Computed values

Calculations on Mn on Mg's site in Li2MgBr4 (space group Cmmm) with r2SCAN with HSE06 band edges yield a 0–0 transition energy for electron capture starting from charge state +1 of 4.69 eV, a relaxation energy for electron capture in charge state +1 of 0.90 eV, an average phonon energy for electron capture in charge state +1 of 25 meV, a lower limit on the Huang–Rhys factor for electron capture by a center of charge +1 of 35.6, a configuration-coordinate crossing-point barrier for electron capture by the +1 charge state of 3.96 eV and a PL peak position for radiative electron capture by the +1 charge state of 3.78 eV.

With r2SCAN with HSE06 band edges, we obtain for Zr on Lu's site in fergusonite LuNbO4 (space group C2/c) (remark: further charges may be stable) a zero-phonon transition energy for hole capture by the q = 0 defect of 4.24 eV, a Franck–Condon relaxation energy on hole trapping by the 0 charge state of 0.85 eV, an average vibrational quantum for hole capture by a center of charge 0 of 78 meV, a lower limit on the Huang–Rhys factor for hole capture by a center of charge 0 of 10.8, a classical barrier for nonradiative hole capture in charge state 0 of 3.40 eV and a peak emission energy Eem for hole capture at charge 0 (if radiative) of 3.39 eV.

Calculations on an iron atom occupying a copper lattice site in YCuSe2 (space group P2/m) with r2SCAN with HSE06 band edges yield a zero-phonon transition energy for hole capture by the q = 0 defect of 0.90 eV, a Franck–Condon relaxation energy on hole trapping by the 0 charge state of 0.30 eV, an average vibrational quantum for hole capture by a center of charge 0 of 22 meV, a lower limit on the Huang–Rhys factor for hole capture by a center of charge 0 of 13.6, a classical barrier for nonradiative hole capture in charge state 0 of 0.29 eV and a peak emission energy Eem for hole capture at charge 0 (if radiative) of 0.59 eV.

With r2SCAN+rVV10 with HSE06 band edges, we obtain for a selenium-on-zinc antisite defect in ordered Cd0.5Zn0.5Se (space group R3m) a 0–0 transition energy for electron capture starting from charge state +1 of 1.38 eV, a relaxation energy for electron capture in charge state +1 of 0.45 eV, an average phonon energy for electron capture in charge state +1 of 19 meV, a lower limit on the Huang–Rhys factor for electron capture by a center of charge +1 of 23.3, a configuration-coordinate crossing-point barrier for electron capture by the +1 charge state of 0.48 eV and a PL peak position for radiative electron capture by the +1 charge state of 0.93 eV.